Formula & Space group & Theory & Result \\
\hline
cobalt disulphide & Pa$\bar{3}$, no. 205 & MS2 & magnetic moment 1.00 μB per formula unit \\
V$_{3}$Al$_{2}$C & P4$_{1}$32, no. 213 & r2SCAN & magnetic moment per formula unit 0.00 μB \\